{"formula": "Sm₃AlO₆", "sg": "Cmc2₁", "xc": "r²SCAN", "maximum electromechanical coupling coefficient k_t² [%]": 0.2, "largest d_33 over all crystal orientations [pC/N]": 2.5, "maximum longitudinal piezoelectric constant e_33 [C/m²]": 0.23, "maximum effective transverse piezoelectric coefficient e31,f [C/m²]": 0.40, "maximum longitudinal piezoelectric voltage coefficient [mV m/N]": 20.0, "(e31,f²/ε)_max [GPa]": 1.3}